DFT results

MgZn5Se2Te4 (P3m1, no. 156), +2.25% uniaxial strain along [1-100]; DFT-r2SCAN; strain energy 2.559 meV atom⁻¹; σ_uniaxial (tensile > 0) 1.363 GPa
C11H7O3Re (P-1, no. 2); r²SCAN+rVV10; density-of-states mass of conduction electrons 6.4 mₑ; conduction-band effective DOS at 300 K 4.1e+20 per cm³; energy offset of the second conduction band from the first 0.08 eV; effective mass of a hole (m*h) 6.4 mₑ; m*_DOS,h 9.0 mₑ; effective valence band density of states (300 K) 6.8e+20 per cm³